Calculated properties

DFT-r2SCAN predicts that Ge6Lu4Zn5 in Cmc2_1, #36 has a germanium 4s occupation number per atom of 1.4, a germanium 4s band centre (filled states only, Fermi level at zero) of -9.38 eV, a germanium 4p occupation number per atom of 3.5 and a germanium 4p band centre (filled states only, Fermi level at zero) of -3.34 eV. DFT-r2SCAN gives T1-phase sodium niobate a niobium 4d occupation number per atom of 2.5, a barycentre of the filled part of the Nb 4d band referenced to the valence band edge E_v of -3.75 eV, an oxygen 2p occupation number per atom of 4.9 and a barycentre of the filled part of the O 2p band referenced to the valence band edge E_v of -2.25 eV. DFT-r2SCAN predicts that In9Ir4La11 in Cmmm, #65 has a lanthanum 5d occupation number per atom of 2.2, a lanthanum 5d band centre (filled states only, Fermi level at zero) of -2.09 eV, a lanthanum 4f occupation number per atom of 0.2, a lanthanum 4f band centre (filled states only, Fermi level at zero) of -1.49 eV, an iridium 5d occupation number per atom of 8.0 and an iridium 5d band centre (filled states only, Fermi level at zero) of -2.35 eV. DFT-r2SCAN gives Gd3Sn7 in Cmmm, #65 a tin 5p occupation number per atom of 2.5 and a tin 5p band centre (filled states only, Fermi level at zero) of -2.78 eV. r2SCAN+U predicts that VOF2 (vanadium oxydifluoride) in P1, #1 has a vanadium 3d occupation number per atom of 2.9, a barycentre of the filled part of the V 3d band referenced to the valence band edge E_v of -3.67 eV, an oxygen 2p occupation number per atom of 4.6, a barycentre of the filled part of the O 2p band referenced to the valence band edge E_v of -3.66 eV, a fluorine 2p occupation number per atom of 5.6 and a barycentre of the filled part of the F 2p band referenced to the valence band edge E_v of -4.87 eV. r2SCAN+U predicts that Co7Na4O24P6 in Cm, #8 has a cobalt 3d occupation number per atom of 7.2, a barycentre of the filled part of the Co 3d band referenced to the valence band edge E_v of -2.92 eV, a phosphorus 3p occupation number per atom of 1.1, a barycentre of the filled part of the P 3p band referenced to the valence band edge E_v of -6.31 eV, an oxygen 2p occupation number per atom of 5.1 and a barycentre of the filled part of the O 2p band referenced to the valence band edge E_v of -4.11 eV. r2SCAN+rVV10 predicts that Ba4BiOSb in I4mm, #107 has a barium 5p occupation number per atom of 5.9, a barycentre of the filled part of the Ba 5p band referenced to the valence band edge E_v of -13.45 eV, a bismuth 6s occupation number per atom of 1.8, a barycentre of the filled part of the Bi 6s band referenced to the valence band edge E_v of -9.48 eV, a bismuth 6p occupation number per atom of 4.8 and a barycentre of the filled part of the Bi 6p band referenced to the valence band edge E_v of -0.97 eV. DFT-r2SCAN gives shannonite (dilead oxycarbonate) an oxygen 2p occupation number per atom of 4.8 and a barycentre of the filled part of the O 2p band referenced to the valence band edge E_v of -2.96 eV. DFT-r2SCAN predicts that Nb2Rh5Ta in Pbam, #55 has a tantalum 5d occupation number per atom of 3.7, a tantalum 5d band centre (filled states only, Fermi level at zero) of -3.09 eV, a niobium 4d occupation number per atom of 4.0, a niobium 4d band centre (filled states only, Fermi level at zero) of -3.28 eV, a rhodium 4d occupation number per atom of 8.2 and a rhodium 4d band centre (filled states only, Fermi level at zero) of -3.28 eV. DFT-r2SCAN gives CGe6Nb10 in P-31m, #162 a niobium 4d occupation number per atom of 4.3, a niobium 4d band centre (filled states only, Fermi level at zero) of -2.86 eV, a germanium 4s occupation number per atom of 1.2, a germanium 4s band centre (filled states only, Fermi level at zero) of -9.85 eV, a germanium 4p occupation number per atom of 2.8 and a germanium 4p band centre (filled states only, Fermi level at zero) of -3.88 eV. DFT-r2SCAN gives IrLaNi2 in R3m, #160 a lanthanum 5d occupation number per atom of 2.1, a lanthanum 5d band centre (filled states only, Fermi level at zero) of -2.90 eV, a lanthanum 4f occupation number per atom of 0.2, a lanthanum 4f band centre (filled states only, Fermi level at zero) of -2.09 eV, a nickel 3d occupation number per atom of 8.8 and a nickel 3d band centre (filled states only, Fermi level at zero) of -1.88 eV. r2SCAN+rVV10 gives As3GeSi2 in C2/m, #12 an arsenic 4p occupation number per atom of 3.4 and a barycentre of the filled part of the As 4p band referenced to the valence band edge E_v of -3.27 eV. r2SCAN+U predicts that O8PuSe2Sr in P-1, #2 has an oxygen 2p occupation number per atom of 4.7 and a barycentre of the filled part of the O 2p band referenced to the valence band edge E_v of -2.53 eV. DFT-r2SCAN predicts that F11NaOs2 in I4/mcm, #140 has an osmium 5d occupation number per atom of 5.0, a barycentre of the filled part of the Os 5d band referenced to the valence band edge E_v of -4.43 eV, a fluorine 2p occupation number per atom of 5.5 and a barycentre of the filled part of the F 2p band referenced to the valence band edge E_v of -4.11 eV. DFT-r2SCAN predicts that CrFe2Ni in Cmm2, #35 has a chromium 3d occupation number per atom of 5.2, a chromium 3d band centre (filled states only, Fermi level at zero) of -2.24 eV, an iron 3d occupation number per atom of 6.7, an iron 3d band centre (filled states only, Fermi level at zero) of -2.65 eV, a nickel 3d occupation number per atom of 8.8 and a nickel 3d band centre (filled states only, Fermi level at zero) of -2.28 eV. r2SCAN+rVV10 gives Tl5GaS4 in Pmmn a thallium 6s occupation number per atom of 1.7, a barycentre of the filled part of the Tl 6s band referenced to the valence band edge E_v of -4.49 eV, a thallium 6p occupation number per atom of 1.1, a gallium 4s occupation number per atom of 0.9, a barycentre of the filled part of the Ga 4s band referenced to the valence band edge E_v of -7.59 eV and a gallium 4p occupation number per atom of 1.7.